DFT results

r2SCAN gives Cd2GeP4 in Pnma a highest lattice vibrational frequency of 460 cm-1, a maximum ω_LO(Γ) of 460 cm-1, an average phonon frequency ⟨ω⟩ of 220 cm-1, a Θ_D from the first moment of the phonon DOS of 422 K, a widest phononic band gap of 53 cm-1 and a zero-point energy of 40.9 meV atom⁻¹.
r2SCAN predicts that Pd2AlSn4 in R-3m, #166 has a bulk modulus of 85 GPa.
r2SCAN gives K6Si2O7 in P21/c a mean Bader charge on potassium atoms of 0.84 e, a mean Bader charge on silicon atoms of 3.28 e and a mean Bader charge on oxygen atoms of -1.66 e.
r2SCAN predicts that Sr2Cu3InGa4 in P-4m2, #115 has a reflectance at 450 nm of 46 %, a reflectance at 550 nm of 63 %, a reflectance at 633 nm of 66 % and a reflectance at 650 nm of 66 %.
r2SCAN gives ScMgGa in P63/mmc, #194 (remark: metallic, and in good metals electrons carry most of the heat) a bulk-to-shear modulus ratio of 1.40, a longitudinal speed of sound of 5.82 km/s, a sound velocity v_T (shear mode) of 3.52 km/s, an average sound velocity of 3.89 km/s, a Debye temp. of 433 K and a theoretical minimum κ_L of 1.0 W/mK.
r2SCAN predicts that La3IrPt2Ga3 in P-62m, #189 has a d_NN(Ir–Ga) of 2.66 Å, a d_NN(Pt–Ga) of 2.92 Å and a d_NN(La–Ir) of 3.02 Å.
r²SCAN + spin-orbit coupling predicts that LaOS in I4/mmm, #139 has a SOC-induced valence-band spin splitting of 0.00 meV, a linear-in-k valence-band spin-splitting parameter of 0.00 eV Å, a conduction-band spin splitting Δ_c of 0.00 meV and a coefficient α of the linear-in-k spin splitting in the conduction band of 0.00 eV Å.
HSE06 gives tantalum monoboride (TaB) in Cmcm, #63 a lowest q = 0 optical phonon frequency ν_opt (minus sign if imaginary) of 163.5 cm-1.
r²SCAN + spin-orbit coupling predicts that HgSnTeO6 in P-31c has a SOC-induced valence-band spin splitting of 0.00 meV, a linear-in-k valence-band spin-splitting parameter of 0.00 eV Å, a conduction-band spin splitting Δ_c of 0.00 meV and a coefficient α of the linear-in-k spin splitting in the conduction band of 0.00 eV Å.
r²SCAN+U predicts that CsCuCrF6 in Imma, #74 has an energy above the ground-state hull of 0.0 meV atom⁻¹ and a calculated density of 4.37 g/cm^3.
LDA predicts that Sn3TeSe5 in R3, #146 (+1.5% biaxial strain in the (0001) plane) has a lowest q = 0 optical phonon frequency ν_opt (minus sign if imaginary) of 57.08 cm-1.
PBEsol gives ZnGeAsP in I212121, #24 (temperature: 300) a lattice thermal conductivity along the most conductive direction at room temperature from the Boltzmann transport equation with PBEsol of 21.32 W/mK, an average lattice thermal conductivity of the isotopically pure crystal at room temperature (BTE, PBEsol) of 20.99 W/mK, a 4ph share of the total scattering rate of heat-carrying phonons in a PBEsol phonon BTE calculation at room temperature of 9.0 %, a Λ_50 (PBEsol phonon BTE, 300 K) of 309.0 nm, a κ_L along a at room temperature (PBEsol, phonon BTE) of 19.87 W/mK and a κ_ph,b (300 K, PBEsol BTE) of 21.32 W/mK.